Simulation summary

## Bi2OS2 (P4/nmm)
r2SCAN+rVV10 with the gap of HSE06, with independent particles results
film extinction coefficient at 248 nm: 2.12
n (film, λ = 248 nm): 2.94

## manganese tin oxide (Mn3SnO8) (#186)
r2SCAN+U results
μ_0M_s: 0.80 T